Computed values

We ran HSE06+D3 on B4C (Cm) (remark: in the model cell's axes, which needn't be the real crystal's) and found that its elastic constant C11 is 537 GPa, its elastic constant C12 is 107 GPa, its elastic constant C13 is 96.9 GPa, its elastic constant C33 is 601 GPa, its elastic constant C44 is 218 GPa and its elastic constant C66 is 205 GPa.

We ran r²SCAN+rVV10 on ZrTeS (R3m) and found that its interband onset is 0.50 eV, its sunlight absorbed by an opaque piece is 60 %, its daylight through a 10 nm film is 49 %, its width of hyperbolic range is 0.00 eV and its mean interband ε2 from 800 to 2500 nm is 9.4.